Calculated properties

YGa in Cmcm, no. 63
functional: PBEsol
conventional cell volume: 185.2 Å³
number of atoms in the cell: 8
volume per atom: 23.16 Å³

Mg$_{3}$Au$_{2}$In$_{3}$Ga in I4mm, no. 107
functional: PBE
conventional cell volume (Z = 2): 388.6 Å³

IrGa$_{2}$Ge in Cmcm, no. 63
functional: r2SCAN
conventional cell volume: 261.3 Å³
number of formula units Z: 4

MnFe$_{4}$ in R$\bar{3}$m, no. 166
functional: MACE-MPA-0 (machine-learned potential)
conventional cell volume (hexagonal axes): 160.9 Å³
number of formula units Z: 3

FeBe5 in F-43m
functional: r2SCAN
conventional cell volume (Z = 4): 202.3 Å³

LuAlCl$_{6}$ in R3, no. 146
functional: r²SCAN+rVV10
conventional cell volume (hexagonal axes, 24 atoms): 600.0 Å³

NbW$_{2}$ in P$\bar{3}$m1, no. 164
functional: PET-OMat-S (machine-learned potential)
conventional cell volume (Z = 1): 50.28 Å³

Sn$_{2}$Cu in C2/c, no. 15
functional: PBEsol
conventional cell volume: 258.2 Å³
number of atoms in the cell: 12
volume per atom: 21.52 Å³

Zr$_{4}$CuZn in P4/mmm, no. 123
functional: MACE-MPA-0 (machine-learned potential)
conventional cell volume (Z = 1): 119.8 Å³

MgZn$_{3}$O$_{4}$ in Pm$\bar{3}$m, no. 221
functional: PBEsol
conventional cell volume: 77.26 Å³
number of formula units Z: 1
volume per atom: 9.657 Å³

CoFe$_{7}$ in Fm$\bar{3}$m, no. 225
functional: SevenNet-0 (machine-learned potential)
conventional cell volume: 371.0 Å³
number of atoms in the cell: 32

Zr$_{2}$VCN$_{2}$ in P$\bar{3}$m1, no. 164
functional: PBEsol
remark: doubtful
conventional cell volume (6 atoms): 65.71 Å³
volume per atom: 10.95 Å³

Y$_{2}$CoRu$_{3}$ in R$\bar{3}$m, no. 166
functional: r2SCAN
conventional cell volume (hexagonal axes, 18 atoms): 308.7 Å³

PdCrO$_{2}$ in C2/m, no. 12
functional: PBE
conventional cell volume (Z = 2): 90.99 Å³
volume per atom: 11.37 Å³

Li5V2Mo3O10 in P1
functional: r²SCAN+U+rVV10
conventional cell volume: 190.4 Å³
number of atoms in the cell: 20
volume per atom: 9.520 Å³

Ti$_{3}$Cu in P4/mmm, no. 123
functional: PBEsol
conventional cell volume (Z = 1): 60.83 Å³
volume per atom: 15.21 Å³

RbKZrCl3F3 in P-3
functional: r2SCAN
conventional cell volume (Z = 2): 471.6 Å³

K$_{2}$As$_{2}$SnS$_{6}$ in P$\bar{3}$, no. 147
functional: PBEsol
conventional cell volume (11 atoms): 277.3 Å³

Ta2W2GeSi7 in Imm2
functional: PET-OMat-S (machine-learned potential)
conventional cell volume: 345.9 Å³
number of formula units Z: 2

vanadium metal in Pm$\bar{3}$n, no. 223
functional: r2SCAN
conventional cell volume (8 atoms): 108.5 Å³
volume per atom: 13.56 Å³

titanium monoaluminide in P$\bar{6}$m2, no. 187
functional: PBE
conventional cell volume (2 atoms): 33.36 Å³

Sr2Hf7O16 in R-3
functional: HSE06
conventional cell volume (hexagonal axes): 939.0 Å³
number of formula units Z: 3

alpha-wolfram
functional: LDA
conventional cell volume (2 atoms): 30.94 Å³

Pb$_{3}$Bi$_{2}$Sn$_{3}$S$_{9}$ in R3m, no. 160
functional: r²SCAN+rVV10
conventional cell volume (hexagonal axes): 1299 Å³
number of atoms in the cell: 51
volume per atom: 25.47 Å³

MgAs2 in I4122
functional: LDA
conventional cell volume: 281.1 Å³
number of formula units Z: 4

potassium cyanide in R3m, no. 160
functional: PET-OMat-S (machine-learned potential)
conventional cell volume (hexagonal axes, Z = 3): 183.9 Å³

tungsten hemiboride in I4/mcm, no. 140
functional: PET-OMAD-S (machine-learned potential)
conventional cell volume (12 atoms): 145.9 Å³

TiNi$_{4}$Al$_{5}$ in P4/mmm, no. 123
functional: HSE06
conventional cell volume: 125.9 Å³
number of atoms in the cell: 10

AlInS$_{3}$ in R3c, no. 161
functional: PBEsol
conventional cell volume (hexagonal axes, Z = 6): 577.5 Å³

NbVMo$_{2}$B$_{4}$ in Amm2, no. 38
functional: r2SCAN
conventional cell volume (Z = 2): 164.2 Å³

Na$_{2}$ReN$_{3}$ in Cmc2$_{1}$, no. 36
functional: r2SCAN
conventional cell volume (24 atoms): 382.6 Å³

Nb$_{6}$SiS$_{14}$ in P1, no. 1
functional: r²SCAN+rVV10
conventional cell volume (Z = 1): 415.0 Å³